DFT results

According to HSE06 + SOC, Hg2 Mg1 Se3 (Imm2, orthorhombic) has a thermoelectric power of the undoped crystal at 600 K with density-of-states scattering of -736 μV/K and a thermoelectric power of the undoped crystal at 900 K with density-of-states scattering of -482 μV/K.